DFT results

When ordered Sn0.5Si0.5O2 (I-4) is calculated with LMBJ, the calculated minimum direct band gap is 6.287 eV.
We ran r2SCAN+rVV10 with HSE06 band edges on an Y_i center in Y3Au3Bi4 (I-43d) (in the growth that favours it most) (remark: further charges may be stable) and found that its formation energy at the VBM for charge state +3 is 3.08 eV and its formation energy at the VBM for charge state +2 is 3.68 eV.
When Bi2ZnPdO6 (R3) is calculated with HSE06 + spin-orbit coupling, the S_undoped(900 K) is -724 μV/K.
When Sc4AuInC2 (P-6m2) is calculated with DFT (r2SCAN), the net spin moment with SOC is 0.55 μB per formula unit.
When KFe2Se3 (Cmcm) is calculated with DFT (r2SCAN), the spacing between the uppermost valence band and the next one of like spin is 0.00 eV.
We ran hybrid DFT (HSE06) on CsTiI3 (P6_3/mmc) (+2% biaxial strain in the (10-10) plane, other dimensions held) and found that its net magnetic moment μ is 0.40 Bohr magnetons per atom.
When monoclinic Sb2AsS2(20-1) contacted by fcc Pb(100) is calculated with r2SCAN+rVV10 with HSE06 band edges (remark: this method failed a lab check: a barrier's change between two metals on one substrate), the ΦBn is 0.270 eV and the ΦBp is 0.336 eV.
We ran r2SCAN+rVV10 on ordered Sn0.5Ge0.5Te (Pm) (at 300 K) and found that its phononic part of the thermal conductivity is 2.4 W m-1 K-1, its isotopically pure κph is 2.5 W m-1 K-1, its phonon thermal conductivity κph in grains of size 100 nm is 2.1 W m-1 K-1, its lattice thermal diffusivity is 1.8 mm²/s, its volumetric heat capacity at constant volume is 1.35 MJ/(m³ K) and its heat-capacity-weighted phonon–phonon linewidth in per cent of frequency is 2.4.
When Au2SbSe (R-3m) is calculated with DFT (r2SCAN), the avg. Bader vol. (Au) is 22.1 Å3, the avg. Bader vol. (Sb) is 21.0 Å3 and the avg. Bader vol. (Se) is 21.6 Å3.
When Ca2Ni7ZnAs3 (I-4m2) is calculated with DFT (r2SCAN), the number of 3d electrons per nickel atom in filled states is 8.9, the DOS-weighted average of E − EF over occupied Ni 3d states is -1.75 eV, the number of 3d electrons per zinc atom in filled states is 10, the DOS-weighted average of E − EF over occupied Zn 3d states is -7.08 eV, the number of 4s electrons per arsenic atom in filled states is 1.7 and the DOS-weighted average of E − EF over occupied As 4s states is -11.94 eV.
When Ba2HTeF (I-4m2) is calculated with r2SCAN+rVV10, the H quadrupolar coupling constant CQ (absolute value) is 0.0014 MHz, the H NQR frequency ν_NQR (highest line) is 0.0011 MHz, the electric field gradient (EFG) Vzz at tellurium nuclei is 4.21 ×10²¹ V/m², the asymmetry parameter η of the Te EFG tensor is 0.00, the electric field gradient (EFG) Vzz at fluorine nuclei is 0.147 ×10²¹ V/m² and the asymmetry parameter η of the F EFG tensor is 0.00.
We ran DFT (r2SCAN) on Ba2PtGe3 (Fmmm) and found that its unscreened Drude plasma frequency ħω_p is 2.65 eV, its minimum Drude plasma frequency over polarization directions is 1.43 eV, its lowest bulk plasmon energy is 11.28 eV, its total solar absorptance of an opaque surface is 56 %, its daylight transmittance of a 10 nm film is 42 % and its width of the hyperbolic region is 0.00 eV.
When Pb2Zn2S3Te (P3m1) is calculated with DFT (r2SCAN) (remark: without LO-TO splitting), the highest phonon wavenumber at q = 0 (without LO–TO splitting) is 298 cm⁻¹.
When Sr2LuInTe4 (P2/m) (on the lattice of Sr2LaInTe4) is calculated with DFT (r2SCAN), the θD from the mean sound velocity is 185.4 K.
We ran hybrid DFT (HSE06) on Ca3WO6 (P2_1/c) and found that its ε∞ is 3.82, its refractive index is 1.95, its birefringence Δn is 0.034, its reflectance in the transparent region below the gap is 0.104 and its clamped-ion polarisability is 14.8 Å³ per formula unit.
When Sr2Pd4AgSb3 (P-4m2) is calculated with DFT (r2SCAN), the imaginary dielectric function ε2 (interband only) at 3 eV is 8.3 and the imaginary dielectric function ε2 (interband only) at 5 eV is 6.1.
We ran r2SCAN+rVV10 on MgWO3(TeO3) (R3) and found that its ratio of bulk modulus to shear modulus is 1.43, its speed of longitudinal sound waves is 3.98 km s⁻¹, its shear-wave speed cs is 2.39 km s⁻¹, its Debye-averaged speed of sound is 2.64 km s⁻¹, its characteristic Debye temperature Θ is 328 K and its theoretical minimum κL is 0.85 W m-1 K-1.
We ran r2SCAN+rVV10 with dielectric-dependent hybrid r2SCAN band edges on a tetragonal AgGaSe2(110)/tetragonal AgAlSe2(110) stack, fit 3 (remark: this method missed its lab check) and found that its valence-band offset (AgGaSe2 minus AgAlSe2) is 0.42 eV and its conduction-band offset (AgGaSe2 minus AgAlSe2) is -0.76 eV.
We ran hybrid DFT (HSE06) on Nb2VMn3Al6 (Imm2) and found that its ΔHf is 0.15 eV per atom.
We ran r2SCAN+rVV10 on the (10-3) surface of CuAl3PN5 (P2_1) and found that its surface formation energy is 2.19 J m⁻².
We ran DFT (r2SCAN) on Sc12Ni5Sn (Immm) and found that its electric field gradient (EFG) Vzz at tin nuclei is 5.46 ×10²¹ V/m² and its asymmetry parameter η of the Sn EFG tensor is 0.13.
We ran DFT (r2SCAN) on SrSn(AsO4)2 (C2/m) and found that its electric field gradient (EFG) Vzz at arsenic nuclei is -7.98 ×10²¹ V/m², its asymmetry parameter η of the As EFG tensor is 0.12, its As quadrupolar coupling constant CQ (absolute value) is 60.0 MHz and its As NQR frequency ν_NQR (highest line) is 30.1 MHz.
When LaNiCuIn5 (Imm2) is calculated with DFT (r2SCAN), the optical dielectric constant (real part, 633 nm) is -4.6 and the imaginary part of the relative permittivity at 633 nm is 26.
When Tm4Co2Cd3 (P2/m) is calculated with DFT (r2SCAN), the shear modulus of elasticity is 33 GPa and the modulus of elasticity is 84 GPa.
When KLaTe2 (R3m) is calculated with DFT (PBEsol), the minimum optical phonon frequency ω_min at the Γ point (imaginary modes negative) is 78.85 cm⁻¹, the directionally averaged lattice thermal conductivity κL at room temperature is 1.890 W m-1 K-1, the basal-plane (⊥ c) lattice thermal conductivity at room temperature is 2.324 W m-1 K-1, the lattice contribution to the c-axis thermal conductivity at room temperature is 1.022 W m-1 K-1 and the average κL at room temperature (isotopically pure) is 1.909 W m-1 K-1.
When WPdNi6 (P4/mmm) is calculated with DFT (PBEsol), the minimum optical phonon frequency ω_min at the Γ point (imaginary modes negative) is 120.0 cm⁻¹.
When V2Ga5 (P4/mbm) is calculated with DFT (r2SCAN), the net magnetic moment μ is 0.00 Bohr magnetons per atom.
When C8H8BrClO (P2_1/c) is calculated with r2SCAN+rVV10, the effective electron mass at 3° to the ab-plane normal is 2.0 m_e, the electron effective mass me* along the b direction is 2.5 m_e and the electron effective mass in a direction tilted 3 degrees from the a axis is 4.4 m_e.
When ZrRu3Si2 (P6/mmm) is calculated with PET-OMat-S (machine-learned potential), the minimum optical phonon frequency ω_min at the Γ point (imaginary modes negative) is -78.16 cm⁻¹.
When HfGe2 on GaSb(001) is calculated with r2SCAN with HSE06 band edges (remark: this method failed a lab check: a barrier's change between two contacts on one III–V crystal; this method failed a lab check: a barrier's change between two nitrides or other such compounds on Si or Ge), the ΦBn is 0.408 eV and the ΦBp is 0.129 eV.
When HoAs2O4Cl (P4/mmm) is calculated with DFT (PBEsol), the ΔHf is -1.79 eV per atom.
We ran DFT (r2SCAN) on SrAg2InGe (Imm2) and found that its ΔHf is -0.36 eV per atom.